DFT results

Ge₂Sn₄V₆Y (space group P6/mmm, #191); DFT (r2SCAN); L* value: 76; a* value: -1; CIELAB b* (+ yellow, − blue): 3; CIELAB chroma C*: 3
Ca2LaTaN4 (space group Pmn21), at 600 K; DFT (r2SCAN); median MFP of heat-carrying phonons: 31 nm; median phonon group velocity (heat-carrying modes): 2.7 km/s; median τ of heat-carrying phonons: 12 ps
TbB2 (space group P6/mmm); DFT (r2SCAN); L* value: 64; a* value: 2; CIELAB b* (+ yellow, − blue): 8; CIELAB chroma C*: 8
AsIn₂Sc₄Te (space group Cmmm, #65); hybrid DFT (HSE06); softest optical mode frequency at q = 0 (negative if unstable): 63.42 cm⁻¹
Ag3BiO3 (space group I41), N on O's site, site 8b at 0.04 0.91 0.66; r2SCAN with HSE06 band edges; zero-phonon line (ZPL) for electron capture at q = 0: 1.52 eV; relaxation energy for electron capture in charge state 0: 0.40 eV; average phonon energy for electron capture in charge state 0: 36 meV; classical activation energy for non-radiative electron capture by a centre of charge 0: 0.79 eV; photoluminescence peak energy for radiative recombination of a conduction-band electron with the defect in charge state 0: 1.12 eV; spectral width of the emission at room temperature (e⁻ capture, initial q = 0): 0.36 eV
P₂S₆Ti (space group R3, #146), two-dimensional structure, N = 2 layers; rVV10; cleavage energy: 0.33 J/m2
ordered PbSnSe₀.₅Te₁.₅ (space group R3m, #160), +1% biaxial strain parallel to (0001), zero out-of-plane strain; hybrid DFT (HSE06); softest optical mode frequency at q = 0 (negative if unstable): -29.42 cm⁻¹
Ag2HgSnTe2S2 (space group C2); r2SCAN+rVV10; E above hull: 59 meV atom⁻¹; cohesive energy per atom: 2.92 eV per atom; mass density: 6.29 g cm⁻³; ΔEf with SOC: -0.206 eV per atom